DFT results

DFT (r2SCAN) predicts that Te 3d in Chevrel-phase Mo3Te4 (reference: NiTe2, in space group 164) has a binding energy from the Fermi level of 572.08 eV, a binding energy shift of -0.54 eV, an initial state part of the shift of -0.92 eV and a screening part of the shift of 0.39 eV.

DFT (r2SCAN) predicts that orthorhombic MgRhSb (space group Pnma, orthorhombic) has an absorption of a small sphere in water (400 to 700 nm) of 17 μm²/μm³ and an absorption of a small sphere in water (700 to 1350 nm) of 7.3 μm²/μm³.